Computed values

Calculations on NbV2O7 (Pa-3) with r2SCAN+U yield a Fermi-level density of states of 0.30 per eV per atom.

With r²SCAN, we obtain for Sc2MgC (P6_3/mmc) an energy width ΔE of the hyperbolic window of 0.00 eV and a mean imaginary dielectric constant ε₂ due to interband transitions at wavelengths of 800 to 2500 nm of 39.

Calculations on La2InN (Cmcm) with r²SCAN yield a La 5d partial density of states at the Fermi level per eV per La atom of 0.70, a La 4f partial density of states at the Fermi level per eV per La atom of 0.11, an In 5s partial density of states at the Fermi level per eV per In atom of 0.026, an In 5p partial density of states at the Fermi level per eV per In atom of 0.36 and a N 2p partial density of states at the Fermi level per eV per N atom of 0.089.

Calculations on La2ScPt3Ge4 (P-4m2) with r²SCAN yield an optical reflectivity R at 450 nm of 47 %, an optical reflectivity R at 550 nm of 44 %, an optical reflectivity R at 633 nm of 49 % and an optical reflectivity R at 650 nm of 51 %.

Calculations on a La_Ba center in Ba2ZnSb2 (Ibam) (at the defect's most favorable μ limit) with r2SCAN+rVV10 with HSE06 band edges yield a formation energy at the VBM for charge state +1 of 0.07 eV and a formation energy at the VBM for charge state 0 of 0.85 eV.

With r²SCAN, we obtain for the (010) facet of lammerite (Cu3(AsO4)2) (outermost layer 2 O, subsurface Cu) an unoccupied surface-state depth (E_c − E_ss) of 0.23 eV and a directionally averaged tensile surface stress of 1.0 N/m.

Calculations on La4MgFe (Immm) with r²SCAN yield a plasma frequency ω_p of 2.04 eV, a Fermi velocity v_F (rms) of 2.22 ×10⁵ m/s, a figure of merit ρ_0λ of 28.6 ×10⁻¹⁶ Ω m², a minimum plasma frequency of 1.75 eV, a largest intraband plasma frequency of 2.24 eV and a resistivity scaling figure of merit ρλ for the best axis of 24.9 ×10⁻¹⁶ Ω m².

Calculations on K2SrMnF6 (P21/c) with r2SCAN+U yield a formation energy of -3.34 eV per atom.